Task: estimate the r²SCAN result for orthorhombic NbNi₂B₂ [Cmc2₁, orthorhombic].
Answer: bulk modulus B0 280 GPa

Q: What does r²SCAN give for trigonal MnCoCuGe₂ [P3m1, trigonal]?
A: The bulk modulus B0 is 126 GPa.

Task: estimate the r²SCAN result for trigonal Ti₂Rh₃Cu [P3̄m1, trigonal].
Answer: bulk modulus B0 214 GPa

Task: estimate the r²SCAN result for AlNbO4 [I41md].
Answer: bulk modulus B0 229 GPa

Task: estimate the r²SCAN result for orthorhombic Ca₃PtCu [Pmmn, orthorhombic].
Answer: bulk modulus B0 37 GPa

Q: What does r²SCAN give for orthorhombic LiSi₂N₃ [Imm2, orthorhombic]?
A: The bulk modulus B0 is 167 GPa.

Q: What does r²SCAN give for cubic MnFe₃ [Pm3̄m, cubic]?
A: The bulk modulus B0 is 155 GPa.

Task: estimate the r²SCAN result for orthorhombic CaCu₂O₃ [Cmmm, orthorhombic].
Answer: bulk modulus B0 121 GPa